Calculated properties

rhombohedral silver bismuth selenide was studied in PET-OMat-S (machine-learned potential), where its volume of the unit cell (hexagonal axes, 12 atoms) equals 303.0 Å³.

Within r2SCAN, LaIrAs (I41md) is found to have a cell volume (Z = 4) of 265.9 Å³.

HgMgS2 (P4/mmm) was studied in PET-OMAD-S (machine-learned potential), where its unit cell volume equals 76.10 Å³ and its number of formula units Z equals 1.

Ga3InSb4 (Amm2) was studied in r2SCAN, where its conventional cell volume equals 486.9 Å³, its number of atoms in the cell equals 16 and its volume per atom equals 30.43 Å³.

hexagonal germanium dioxide was studied in rigid-ion Morse (force field), where its volume of the unit cell (9 atoms) equals 149.6 Å³.

Within SevenNet-l3i5 (machine-learned potential), Nb2SrBa3O9 (P63/mmc) is found to have a volume of the conventional unit cell (Z = 2) of 518.9 Å³ and a volume per atom of 17.30 Å³.

Within EAM (force field), Ni8Pd (I4/mmm) is found to have a cell volume V (Z = 2) of 204.9 Å³ and a volume per atom of 11.38 Å³.

Zn3Se2S (Cmc21) was studied in SOGGA11, where its unit cell volume (24 atoms) equals 550.7 Å³ and its volume per atom equals 22.95 Å³.

Within r2SCAN+rVV10, K2RuH6 (Fm-3m) is found to have a volume of the unit cell of 550.4 Å³ and a number of formula units Z of 4.

AsS2 (C2/m) was studied in rev-vdW-DF2, where its unit cell volume (Z = 8) equals 512.9 Å³ and its volume per atom equals 21.37 Å³.

Within r2SCAN, CsHF (C2/m) is found to have a unit cell volume of 282.7 Å³, a number of formula units Z of 4 and a volume per atom of 23.55 Å³.

Within PBE+D4, Li4CSe6O (P31m) is found to have a unit cell volume of 215.0 Å³ and a number of atoms in the cell of 12.